Calculated properties

compound; space group; system; theory; remark; result; experiment
SnSi9; Imm2; -; HSE12; doubtful; conduction-band effective mass 0.27 m0; -
hexagonal ScP; P6_3/mmc, #194; started as NiAs type; HSE12s; -; calculated band-gap energy 0.00 eV; ScP (Fm-3m): band gap 1.1 eV
tetragonal BaAu2Bi4; P4_2/mnm, #136; -; r2SCAN+rVV10; -; volume per atom 29.4 Å³/atom; -
monoclinic K3Ce2TmS6; C2/m, #12; -; r2SCAN+rVV10; -; conduction-band effective mass 1.90 m0; -